Computed values

Crystal & Symmetry & Case & Functional & Remark & Result \\
\hline
Cr1 F6 Gd1 & R-3 & - & r2SCAN+U & - & n-type DOS effective mass 15 mₑ; electron effective density of states (Nc) at room temperature 1.5e+21 per cm³; energy separation to the next conduction band of the same spin 0.00 eV; energy distance to the bottom of the conduction band of opposite spin 0.84 eV; effective hole mass 21 mₑ; hole density-of-states effective mass 23 mₑ \\
Cl6 La1 Np1 & P-6 & - & r2SCAN+U & - & E$_f$ -2.62 eV/atom \\
C$_4$H$_8$N$_2$O$_2$Se & P-1 & at 3 GPa & r2SCAN+D3(BJ) & doubtful & effective mass of electrons 3.29 mₑ \\
Ir1 O6 Rh1 Ta1 & P4$_2$nm & - & DFT-r2SCAN & - & intraband plasma frequency 0.31 eV; Fermi-surface rms average of v$_F$ 1.61 ×10⁵ m/s; smallest principal plasma frequency 0.20 eV; max. plasma freq. 0.35 eV; ρλ along the most favorable axis 914 ×10⁻¹⁶ Ω m²; degree of spin polarization of the current -71 % \\
Mg4 Ni1 Rh1 & Cmmm & - & DFT-PBEsol & without LO-TO splitting & highest Γ-point phonon frequency 313 cm⁻¹ \\
Ag2 O4 P1 & I4/mmm & - & DFT-r2SCAN & - & E$_f$ -1.22 eV/atom \\
ScWF6 & R-3 & - & r2SCAN+U & - & E$_f$ -3.38 eV/atom \\
Mg1 Ni1 O2 & P4/mmm & - & r2SCAN+U & - & average Bader volume per Mg atom 4.4 Å^3; average Bader volume per Ni atom 8.5 Å^3; average Bader volume per O atom 11.9 Å^3 \\
Tutton salt K$_2$Ni(SeO$_4$)$_2$·6H$_2$O & - & - & r2SCAN+U & - & n-type DOS effective mass 0.55 mₑ; electron effective density of states (Nc) at room temperature 1e+19 per cm³; energy separation to the next conduction band of the same spin 0.50 eV; energy distance to the bottom of the conduction band of opposite spin 0.01 eV; effective hole mass 9.0 mₑ; hole density-of-states effective mass 5.8 mₑ \\
Mg2HfO4 & Fd-3m & holes & r2SCAN + SOC & - & S at carrier concentration 1e+18 cm⁻³ and T = 300 K 764 μV/K; S at carrier concentration 1e+19 cm⁻³ and T = 300 K 565 μV/K; S at carrier concentration 1e+20 cm⁻³ and T = 300 K 368 μV/K; S at carrier concentration 1e+21 cm⁻³ and T = 300 K 178 μV/K \\
Nb3Cr3C & Fd-3m & (111) surface & PET-MAD, on structures that it relaxed and DFT didn't & on the Nb side of (111), next to Cr and Nb & H$_2$ dissociation final-state energy E$_{FS}$ (adjacent fragments, ML potential energies and geometries) -1.95 eV \\
Ag2 O4 Sc1 Y1 & P-3m1 & - & DFT-r2SCAN & - & pressure derivative of the band gap 11.7 meV/GPa; calculated volumetric deformation potential of the energy gap -1.40 eV; calculated a$_V$ (lowest direct gap) -3.32 eV; bulk modulus of elasticity 120 GPa \\
K3Ag2MnCl9 & P-3m1 & - & r2SCAN+U+rVV10 & - & avg. Bader charge (K) 0.90 e; avg. Bader charge (Ag) 0.81 e; avg. Bader charge (Mn) 1.52 e; avg. Bader charge (Cl) -0.65 e \\
As4 Hf1 Mg1 Sc2 & I4/mmm & - & DFT-r2SCAN & - & net spin moment 0.00 Bohr magnetons per atom \\
Mo2 Ni1 & I4/mcm & on the lattice of Ta2Ni & DFT-PBEsol & - & lowest Γ-point phonon frequency excluding acoustic modes (imaginary reported as negative) 90.13 cm⁻¹ \\
S1 Se2 Y2 & Immm & - & MS2 & - & effective mass of electrons 0.45 mₑ \\
Cu3 S3 Se1 V1 & R3m & holes & r2SCAN + SOC & The undoped crystal's own electrons and holes change the coefficient by 10 μV/K or more up to 10¹⁸ per cm³ at 900 K, and the second set's often at heavier doping and lower temperature too. Those values hang on the gap, and on giving electrons and holes the same relaxation time. r2SCAN usually makes a gap too narrow. HSE06 gives these bands a gap of 1.88 eV & S at carrier concentration 1e+18 cm⁻³ and T = 300 K 564 μV/K; S at carrier concentration 1e+19 cm⁻³ and T = 300 K 368 μV/K; S at carrier concentration 1e+20 cm⁻³ and T = 300 K 192 μV/K; S at carrier concentration 1e+21 cm⁻³ and T = 300 K 72 μV/K \\
Ca5 Cl1 Cs2 F11 & Cmmm & - & DFT-r2SCAN & - & net spin moment 0.00 Bohr magnetons per atom \\
Sn1 Ti2 & P6$_3$/mmc & electrons & r2SCAN + SOC & The undoped crystal's own electrons and holes change the coefficient by 10 μV/K or more up to 10²¹ per cm³ at 300 K, up to 10²¹ at 600 K and up to 10²¹ at 900 K, and the second set's often at heavier doping and lower temperature too. Those values, of which some even have their sign reversed, hang on the overlap, and on giving electrons and holes the same relaxation time. HSE06 gives these bands no gap & (PF/τ)_max (300 K) 19 ×10¹⁰ W/(m K² s); (PF/τ)_max (600 K) 14 ×10¹⁰ W/(m K² s); (PF/τ)_max (900 K) 3.5 ×10¹⁰ W/(m K² s) \\
As1 Sb1 Te3 & C2/m & - & r2SCAN+rVV10 & - & volume 31.1 Å³ per atom \\
lead–indium arsenide (001) interface & - & - & DFT-r2SCAN & - & interface energy 0.465 J/m^2 \\
cubic KHgF$_3$ (100) on top of tetragonal germanium dioxide (100) & - & - & r2SCAN+rVV10 with HSE06 band edges & - & valence-band offset (KHgF$_3$ minus GeO$_2$) 1.78 eV; conduction-band offset (KHgF$_3$ minus GeO$_2$) 0.193 eV \\
monoclinic Nb$_{12}$WO$_{33}$ & - & substitutional Sn on the Nb site & the study of a defect (r2SCAN, along one configuration coordinate) & - & defect luminescence FWHM at room temperature 0.73 eV; Huang–Rhys parameter S of the defect center 22.1 \\
C10H9BrCuNS & P-1 & - & r2SCAN+rVV10 & - & average Bader volume per N atom 10.8 Å^3; average Bader volume per H atom 6.2 Å^3; average Bader volume per Cu atom 18.3 Å^3; average Bader volume per C atom 10.7 Å^3; average Bader volume per S atom 26.8 Å^3; average Bader volume per Br atom 36.3 Å^3 \\